DFT results

Task: estimate the r2SCAN result for Ag$_3$Cl$_5$ [C2/m, monoclinic].
Answer: cell volume 387.8 Å³ and number of formula units Z 2

Task: estimate the PBEsol result for Pd$_6$Ge$_2$Si [P-6, hexagonal].
Answer: volume of the unit cell 130.4 Å³, number of formula units Z 1 and volume per atom 14.49 Å³

Task: estimate the HSE06 result for ZrPbO$_4$ [I4$_1$md, tetragonal].
Answer: volume of the unit cell (24 atoms) 318.9 Å³

Q: What does OFR2 give for CrPt$_2$ [I4/mmm, tetragonal]?
A: The unit cell volume (Z = 2) is 85.08 Å³.

Q: What does PBEsol give for MnB$_4$ [Immm, orthorhombic]?
A: The unit-cell volume (Z = 2) is 71.88 Å³.

Q: What does r2SCAN+rVV10 give for InPa3O8 [R-3m]?
A: The unit cell volume (hexagonal axes, Z = 3) is 533.5 Å³.

Task: estimate the HSE06 result for dolomite-type BaB$_2$SnO$_6$.
Answer: unit cell volume (hexagonal axes, Z = 3) 387.7 Å³

Q: What does PET-OMat-S (machine-learned potential) give for YAuNiGe$_2$ [I-4m2, tetragonal]?
A: The cell volume (10 atoms) is 181.0 Å³.